Simulation summary

Calculations on C10H10O2S2 (space group C2/c) with DD-r²SCANH yield a calculated smallest direct gap of 6.441 eV.